Simulation summary

V2Cu2BaO8 (space group No. 2)
functional: HSE06
calculated direct band gap: 3.68 eV

La5Cu2Au (space group I4/mcm)
functional: r2SCAN
bulk modulus under hydrostatic loading: 45.8 GPa

C3H10NO5P (space group No. 14)
functional: r2SCAN+rVV10
electron effective mass along a: 2.4 m_e
conduction-band effective mass along b: 7.0 m_e
electron effective mass perpendicular to the ab plane: 25 m_e

V3Te4 (space group No. 12)
functional: PBEsol+DMFT
maximum dynamically screened moment of a d shell in the paramagnetic state: 2.335 Bohr magnetons
largest equal-time local magnetic moment of any d shell: 2.762 Bohr magnetons

Ag2NiVS4 (space group P-42m)
functional: r2SCAN+U and HSE06
ion-clamped dielectric constant: 5.78
ionic part of the relative permittivity: 0.41
RI: 2.40
birefringence: 0.526
below-gap reflectance: 0.170
optical polarizability: 28.3 Å³ per formula unit

Zr2N2Te (space group P63/mmc), -1% biaxial strain in the (0001) plane
functional: r2SCAN+rVV10
density of electronic states g(E) within roughly 0.2 eV on either side of the Fermi level: 0.097 states/eV per atom
energy relative to the unstrained structure: 3.213 meV per atom
average in-plane normal stress (+ tensile, − compressive): -3.136 GPa

IrKF6 (space group No. 148)
functional: r2SCAN
magnetic moment per atom: 0.00 μ_B/atom

litidionite (CuNaKSi4O10), (01-1) surface, terminated by half a layer of O, with Si, O, half a layer of O and O beneath, from the bulk band edges
functional: r2SCAN
E_vac − E_CBM: 3.89 eV

MgY2ScC (space group P4/mmm)
functional: r2SCAN+SOC
V/N: 23.0 A^3/atom

InPd5Y2 (space group No. 107)
functional: r2SCAN
spectral position of the reflectivity minimum: 540 nm
reflectance R(λ_dip): 48 %

GaPtRhHf (space group No. 119)
functional: r2SCAN
density of electronic states g(E) within roughly 0.2 eV on either side of the Fermi level: 0.162 states/eV per atom
mean carrier speed at the Fermi energy: 4.231 10⁵ m/s
orientationally averaged unscreened plasma frequency: 2.529 eV
ħω_p,c: 3.423 eV
directionally averaged resistivity–mean free path product: 47.15 10⁻¹⁶ Ω m²
c-axis resistivity scaling figure of merit (ρ0λ): 28.34 10⁻¹⁶ Ω m²

Pd14TaSc (space group No. 123)
functional: r2SCAN
DOS at EF: 0.88 per eV per atom

NbFeRuAl (space group P4/nmm), (111) surface, no spin
functional: r2SCAN
vacuum work function: 4.15 eV

HfTaMo2 (space group P4/mmm)
functional: r2SCAN
unscreened Drude plasma energy: 7.45 eV
lowest unscreened intraband plasma energy over electric-field directions: 7.26 eV
lowest plasmon energy: 14.48 eV
LSPR quality factor −ε′/ε″ (λ = 633 nm): 0.43
solar absorptivity of the opaque material: 33 %
luminous transmittance of a 10 nm thick film: 34 %

MgP8N14 (space group No. 63)
functional: r2SCAN
enthalpy of formation: -0.59 eV/atom

Ga2PtPdLa (space group No. 129)
functional: r2SCAN
enthalpy of formation: -1.00 eV/atom

SnNi2Y (space group No. 225)
functional: r2SCAN
avg. Bader vol. (Y): 13.8 Å3
avg. Bader vol. (Ni): 15.8 Å3
avg. Bader vol. (Sn): 21.4 Å3

RhCoF6 (space group No. 5)
functional: r2SCAN+U
elastic constant C44: 54.5 GPa
elastic constant C55: 54.0 GPa
elastic constant C66: 28.4 GPa
elastic constant C15: -3.6 GPa
elastic constant C25: 7.5 GPa
elastic constant C35: 1.4 GPa

NiCu2PSe4 (space group No. 1)
functional: r2SCAN
d ln M/d ln V: 1.23

Al2Au2Ba (space group No. 129), at p = 0.5 GPa
functional: r2SCAN
V/N: 22.5 A^3/atom

SnNiRb2Br6 (space group No. 225)
functional: HSE06
calculated bandgap: 2.00 eV

Si2CN4(100) (Aea2)/MgCO3(10-14) (R-3c) heterojunction
functional: r2SCAN+rVV10 with HSE06 band edges
valence-band offset (Si2CN4 minus MgCO3): 2.35 eV
conduction-band offset (Si2CN4 minus MgCO3): 0.97 eV

Al12NiSc4 (space group No. 229)
functional: r2SCAN
DOS at EF: 0.29 per eV per atom

Co2La8Sr (space group No. 12)
functional: r2SCAN
shortest La–Co bond length: 2.43 Å
shortest Sr–La bond length: 3.54 Å

LaAcBe2O5 (space group Cc)
functional: HSE06
calculated direct band gap: 5.77 eV
calculated fundamental gap including spin–orbit effects: 5.76 eV

NbTi2Zr4N7 (space group No. 166), carbon at the nitrogen position (C_{N}) (site 3 of 4), 14.3% C-doped
functional: PBEsol
density of electronic states g(E) within roughly 0.4 eV on either side of the Fermi level: 0.361 states/eV per atom

Zn2AgPt9 (space group No. 123)
functional: r2SCAN
DOS at EF: 0.80 per eV per atom

CuZn2InSe4 (space group I-42m)
functional: r2SCAN+SOC
remark: The undoped crystal's own electrons and holes change the coefficient by 10 μV/K or more up to 10¹⁸ per cm³ at 600 K and up to 10¹⁹ at 900 K, and the second set's often at heavier doping and lower temperature too. Those values, of which some even have their sign reversed, hang on the gap, and on giving electrons and holes the same relaxation time. r2SCAN usually makes a gap too narrow. HSE06 gives these bands a gap of 1.37 eV
σ/τ (undoped, 600 K): 0.0080 ×10¹⁸ per Ω m s
σ/τ (undoped, 900 K): 0.13 ×10¹⁸ per Ω m s

Ir2MgPr2 (space group No. 71)
functional: r2SCAN
V/N: 22.7 A^3/atom

Ir2RuSc3Ge3 (space group No. 38)
functional: r2SCAN
maximum ρλ over the transport axes: 92.6 ×10⁻¹⁶ Ω m²

VCa6N5 (space group No. 193)
functional: r2SCAN
electron DOS effective mass: 5.2 m_e
effective conduction band density of states (300 K): 3e+20 cm⁻³
energy distance from the lowest conduction band to the next: 0.52 eV
hole mass: 1.7 m_e
m*_DOS,h: 5.0 m_e
effective density of states at the valence band edge at 300 K: 2.8e+20 cm⁻³

TiCrLaBaO6 (space group No. 216)
functional: r2SCAN+U
remark: has imaginary modes; without LO-TO splitting
highest optical phonon frequency at Γ: 779 1/cm